Computed values

Formula & Symmetry & Case & Theory & Remark & Result \\
\hline
Ru3GdB2 & P6/mmm & - & DFT (r2SCAN) & - & mass density 10.14 g cm⁻³; E_hull (compound itself excluded from the hull) 6 meV per atom; atomization energy per atom 6.37 eV/atom; total DOS at the Fermi energy 0.62 per eV per atom \\
AlPdSr & Pbcm & - & DFT (r2SCAN) & - & perceptual lightness L* 82; a* (CIELAB colour) -2; b* coordinate in CIELAB colour space 5; C*ab 5 \\
GaCd2CuSe4 & I-42m & - & r²SCAN+rVV10 and r²SCAN & signs depend on the cell's orientation & e14 -0.22 C/m2; e36 -0.10 C/m2 \\
Mg3Pd & P63cm & neutral Mg-on-Pd antisite, 24-atom cell, Pd-rich & MS-PBEl & doubtful: it includes the strain energy of another functional's geometry & ΔEf 3.13 eV \\
InAgS2 & R-3m & Sr-for-Ag substitution, in the growth that favours it most & r²SCAN with HSE06 band edges & - & defect formation energy of the +1 charge state for EF at the valence band edge -0.42 eV; defect formation energy of the 0 charge state for EF at the valence band edge 0.48 eV \\
Sr2PO3N & Pnma & holes in the valence band & HSE06 + spin-orbit coupling & - & absolute Seebeck coefficient S(T = 900 K) at doping level N = 1e+18 cm⁻³ 746 μV/K; absolute Seebeck coefficient S(T = 900 K) at doping level N = 1e+19 cm⁻³ 548 μV/K; absolute Seebeck coefficient S(T = 900 K) at doping level N = 1e+20 cm⁻³ 349 μV/K; absolute Seebeck coefficient S(T = 900 K) at doping level N = 1e+21 cm⁻³ 155 μV/K \\
C34H24N6O10Zn2 & P-1 & - & r²SCAN+rVV10 & - & principal component of the electric field gradient at the zinc site 1.83 ×10²¹ V/m²; EFG asymmetry parameter η at the Zn site 0.85; modulus of the zinc nuclear quadrupole coupling e²Qq/h 5.41 MHz; maximum zinc nuclear quadrupole resonance (NQR) frequency 1.47 MHz \\
RuY3Br3 & P21/m & - & r²SCAN+rVV10 & - & maximum ρλ over the transport axes 405 ×10⁻¹⁶ Ω m² \\
ordered Ga0.5Al0.5Sb & R3m & +1.2% biaxial strain in the (0001) plane & CAM-B3LYP & - & calculated band gap Eg 2.91 eV \\
tetragonal AlInP2 (100) [zincblende (110)]/hexagonal BN (0001) & - & - & r²SCAN+rVV10 with HSE06 band edges & - & barrier height for holes going from AlInP2 to BN 1.22 eV; barrier height for electrons going from BN to AlInP2 -2.11 eV \\
Ni2LaSbP & P4/nmm & - & DFT (r2SCAN) & - & ε1 at 633 nm 1.6; imaginary dielectric function ε2(633 nm) 16 \\
PtC4O2N2H10Cl2 & P-1 & - & r²SCAN+rVV10 & - & convex hull distance ΔE_hull 352 meV per atom; atomization energy per atom 4.03 eV/atom; mass density 2.94 g cm⁻³; spin-orbit-corrected formation energy per atom -0.300 eV/atom \\